Computed values

When the (11-20) surface of IrO3 [P6322] is calculated with r²SCAN, the E_surf is 1.29 J/m². When mobile holes (h⁺) in Bi2RuNiZr2 [I-42d] is calculated with r2SCAN+SOC (remark: The undoped crystal's own electrons and holes change the coefficient by 10 μV/K or more up to 10¹⁸ per cm³ at 600 K and up to 10¹⁹ at 900 K, and the second set's often at heavier doping and lower temperature too. Those values, of which some even have their sign reversed, hang on the gap, and on giving electrons and holes the same relaxation time. HSE06 gives these bands a gap of 0.67 eV), the thermopower at 300 K for a doping level of 1e+18 cm⁻³ is 455 uV/K, the thermopower at 300 K for a doping level of 1e+19 cm⁻³ is 267 uV/K, the thermopower at 300 K for a doping level of 1e+20 cm⁻³ is 133 uV/K and the thermopower at 300 K for a doping level of 1e+21 cm⁻³ is 87 uV/K. When MgZn2As2 [P-3m1] is calculated with HSE06+SOC, the σ/τ at zero doping and T = 300 K is 3.4e-05 ×10¹⁸ per Ω m s, the σ/τ at zero doping and T = 600 K is 0.030 ×10¹⁸ per Ω m s and the σ/τ at zero doping and T = 900 K is 0.37 ×10¹⁸ per Ω m s. When RuCr2S5 [P21/c] is calculated with r2SCAN+rVV10, the formation energy per atom is -0.85 eV per atom. When SrGa2Si2O8 [C2/c] (at 300 K) is calculated with r²SCAN, the median heat-carrier MFP is 4.5 nm, the median heat-carrier speed is 2.3 km s⁻¹ and the median relaxation time of heat-carrying phonons is 1.8 ps. When L12 Rh3V (+1.6% biaxial (001) strain at constant perpendicular cell length) is calculated with MS-PBEl (remark: doubtful: the average over energy may be far from the value at the Fermi level itself, and can even change the other way), the DOS within ~0.2 eV of E_F is 0.533 states/eV per atom. When the Mössbauer signal from 121Sb nuclei in ordered BaAgSb0.5P0.5 [P-6m2] is calculated with r2SCAN+rVV10, the δ_IS (Sb, rel. to InSb) is 1.61 mm/s, the Sb quadrupole interaction eQV_zz is 4.17 mm/s, the principal component of the electric field gradient at the antimony site is -9.52 ×10²¹ V/m² and the asymmetry parameter η of the Sb EFG tensor is 0.00. When Pa2PrO6 [P-3m1] is calculated with r²SCAN (remark: 4f moments left out), the magnetic moment is 0.00 μB per atom. We ran vdW-DF3-opt2 on MoB3 [R-3m] and found that its mean atomic volume is 9.1 Å^3/atom. When Co5NbTi4 [P4/mmm] is calculated with r2SCAN, from the optical spectrum, the conduction-electron plasma energy is 3.84 eV. We ran r²SCAN on La2Fe [Pnma] and found that its ω_p is 2.04 eV, its square root of the mean-square Fermi velocity is 2.38 ×10⁵ m/s, its ρ·λ is 29.8 ×10⁻¹⁶ Ω m², its minimum plasma energy ħω_p is 1.77 eV, its largest principal plasma frequency is 2.24 eV and its resistivity–mean free path product along the best axis is 26.2 ×10⁻¹⁶ Ω m². We ran rev-vdW-DF2 on Pt2WNbTe8 [Pmm2] and found that its DOS within ~0.4 eV of E_F is 0.484 states/eV per atom. We ran r²SCAN on AgPtPd2 [R-3m] and found that its ε_1 at 633 nm is -13 and its ε_2 at 633 nm is 18. When a H interstitial defect in cuprite (Cu2O) (at the chemical potential limit most favorable to the defect) is calculated with r2SCAN with HSE06 band edges, the formation energy for E_F in the middle of the band gap is 1.72 eV. We ran r2SCAN+rVV10 on C13H10BrN5O8 [P1] and found that its E_hull is 483 meV atom⁻¹, its cohesive energy of the solid is 4.83 eV per atom and its crystallographic density D_x is 1.92 g/cm³. When MgAg6Al2 [P42/mnm] is calculated with r²SCAN, the formation energy per atom is -0.07 eV per atom.